Computed values

PtPdGeSi (Pm, monoclinic) was studied in GGA-PBE, where its cell volume equals 128.1 Å³, its number of atoms in the cell equals 8 and its volume per atom equals 16.01 Å³.

elpasolite Cs2NaLaCl6 (Fm-3m) was studied in r²SCAN+rVV10, where its cell volume equals 1294 Å³, its number of atoms in the cell equals 40 and its volume per atom equals 32.34 Å³.

YPt6B2 (P6/mmm) was studied in SevenNet-0 (machine-learned potential), where its cell volume (9 atoms) equals 151.7 Å³.

In2AlN3 (Cmc21) was studied in r²SCAN+rVV10, where its cell volume (24 atoms) equals 324.0 Å³ and its volume per atom equals 13.50 Å³.

TiBH (R-3m, rhombohedral) was studied in r²SCAN, where its cell volume (hexagonal axes) equals 281.2 Å³ and its number of formula units Z equals 12.

Within r²SCAN, CaLi2 (Fddd, orthorhombic) is found to have a cell volume (Z = 8) of 685.4 Å³.

Within r²SCAN, YCuO3 (Pnma) is found to have a cell volume (20 atoms) of 225.0 Å³.

Within HISS, Co2InGe2 (C2/m) is found to have a cell volume of 145.7 Å³ and a number of atoms in the cell of 10.

Within GGA-PBEsol, VTi5O10 (Amm2, orthorhombic) is found to have a cell volume of 361.1 Å³ and a number of formula units Z of 2.

Zn2N (Pnnm, orthorhombic) was studied in HSE, where its cell volume (6 atoms) equals 74.49 Å³ and its volume per atom equals 12.41 Å³.

Within r²SCAN, HgSiI2F6 (P-1, triclinic) is found to have a cell volume (Z = 1) of 183.6 Å³.

Within HSE, GaScBa (P4/nmm, tetragonal) is found to have a cell volume (6 atoms) of 187.5 Å³.

Within GGA-PBEsol, CaCu2O2 (I41/amd) is found to have a cell volume of 255.6 Å³ and a number of atoms in the cell of 20.

Within MACE-MPA-0+D3(BJ) (machine-learned potential), H2InI5 (P1) is found to have a cell volume of 282.0 Å³, a number of atoms in the cell of 8 and a volume per atom of 35.24 Å³.

CsInF3 (Fm-3m) was studied in r²SCAN+rVV10, where its cell volume equals 808.0 Å³ and its number of atoms in the cell equals 40.

SnIn (I41/amd, tetragonal) was studied in GGA-PBEsol, where its cell volume equals 208.5 Å³ and its number of atoms in the cell equals 8.

Within r²SCAN, Ir8Mn (I4/mmm, tetragonal) is found to have a cell volume of 253.4 Å³ and a number of atoms in the cell of 18.

Within optB88-vdW, GeSn4C5 (R3m, rhombohedral) is found to have a cell volume (hexagonal axes, 30 atoms) of 498.2 Å³ and a volume per atom of 16.61 Å³.

Within GGA-PBEsol, K2NaCl3 (P-3m1) is found to have a cell volume of 164.5 Å³ and a number of atoms in the cell of 6.

Bi2TeO6 (Cmce, orthorhombic) was studied in r²SCAN+rVV10, where its cell volume equals 476.3 Å³ and its number of formula units Z equals 4.

Within GGA-PBEsol, TaNbC2 (P-6m2) is found to have a cell volume of 51.43 Å³ and a number of formula units Z of 1.

Al7As4Sb3 (R3, rhombohedral) was studied in GGA-PBEsol, where its cell volume (hexagonal axes) equals 1065 Å³ and its number of formula units Z equals 3.

Within r²SCAN, In2ZnNb3 (P4/mmm, tetragonal) is found to have a cell volume (Z = 1) of 109.3 Å³.

Within r²SCAN, RhW (Pmma, orthorhombic) is found to have a cell volume (4 atoms) of 58.48 Å³ and a volume per atom of 14.62 Å³.

gallium(III) phosphide (P42/mnm, tetragonal) was studied in SevenNet-l3i5 (machine-learned potential), where its cell volume (8 atoms) equals 177.0 Å³.

zirconium silicon telluride (P4/nmm, tetragonal) was studied in r²SCAN+D3(BJ), where its cell volume equals 133.4 Å³, its number of atoms in the cell equals 6 and its volume per atom equals 22.23 Å³.

Within GGA-PBEsol, PuGe2 (C2/c, monoclinic) is found to have a cell volume (Z = 4) of 245.4 Å³.

Within GGA-PBE, Ca2YNbO6 (Cc) is found to have a cell volume (40 atoms) of 613.1 Å³ and a volume per atom of 15.33 Å³.

Within r²SCAN, Al3Pd4Ge (R3, rhombohedral) is found to have a cell volume (hexagonal axes) of 349.7 Å³ and a number of atoms in the cell of 24.

Co2Ru3Mo (P-6m2, hexagonal) was studied in rMS-RPBEl, where its cell volume equals 78.04 Å³, its number of formula units Z equals 1 and its volume per atom equals 13.01 Å³.

Within AM05, InSc2Y2N5 (Immm, orthorhombic) is found to have a cell volume of 256.0 Å³ and a number of atoms in the cell of 20.

Within HSE, indium monotelluride (R-3m, rhombohedral) is found to have a cell volume (hexagonal axes, Z = 6) of 468.6 Å³ and a volume per atom of 39.05 Å³.